Computed values

Al₂MoV₃N₂ in P3m1 by DFT-PBEsol => phonon-induced electrical resistivity parallel to the basal plane at 300 K 34.35 μΩ cm, phonon-limited resistivity along the c axis at 300 K 107.3 μΩ cm, λe-ph 0.542, electronic MFP λe (T = 300 K) 3.219 nm
TeOF₂ in P4₁ by r2SCAN+rVV10 => magnetic moment per atom 0.00 μB/atom
NbNa₂KO₄ in I-42m by DFT-r2SCAN => cell volume per atom 15.9 Å³/atom
Y₄SrBa₂O₉ in R3c by BEEF-vdW => ρ_calc 5.22 g cm⁻³
Si₂N₂O in Cmc2₁, at 4 GPa by DFT-PBEsol => first-shell O bond distance (max.) 1.629 Å, relative volume change -3.368 %
Ti₂PoO₆ in P-31m by DFT-r2SCAN (remark: without LO-TO splitting) => maximum zone-center phonon frequency (no LO-TO splitting) 699 cm⁻¹
B3 ZnO, -2% isotropic strain within the (001) plane by GW (G₀W₀@PBE) => computed bandgap 1.79 eV [measured: unstrained ZnO (zinc blende, F-43m): band gap = 3.27 eV]
FeCoSi2 in P21 by DFT-PBE => maximum local moment m_max 0.67 Bohr magnetons, saturation magnetic polarisation Js 0.27 T, magnitude of the spin polarization at the Fermi level 30 %, FM stabilisation energy against the most favourable competing order 19 meV per magnetic atom
CrB-type CaSi by DFT-r2SCAN => ρph(300 K) along the best-conducting direction (r2SCAN) 23.69 μΩ cm, ratio of the largest to the smallest principal resistivity calculated with r2SCAN 2.89, electrical resistivity due to phonon scattering at 77 K, calculated with Ziman's formula and the r2SCAN functional 3.75 μΩ cm, phonon-limited (1/ρ)(dρ/dT) at T = 300 K from r2SCAN 0.39 % per K, Drude momentum relaxation time at T = 300 K calculated with r²SCAN 18.1 fs, plasma energy ħω_p (r2SCAN) 2.71 eV
tetragonal rutile SnO₂, -1% strain applied along the [001] axis by DFT-PBEsol => strain averaged over the two transverse directions 0.368 %
BeCsSb in P6₃/mmc by DFT-r2SCAN => cell volume per atom 32.2 Å³/atom
CoSi₂O₅ in Cccm by r2SCAN+U => ρ_calc 2.77 g cm⁻³, energy relative to competing phases 35 meV atom⁻¹
MgLi₂Na₂P₂ in R-3m by r2SCAN+rVV10 => computed bandgap 1.35 eV
TcMnO₃ in P-1 by r2SCAN+U => ρ_calc 5.94 g cm⁻³, energy relative to competing phases 21 meV atom⁻¹
LuNbP2I2 in Pm, +3% biaxial strain in the (100) plane by PBE+D3(BJ) => computed bandgap 1.05 eV
ThPbI₆ in P-31c by DFT-HSE06 => computed bandgap 2.94 eV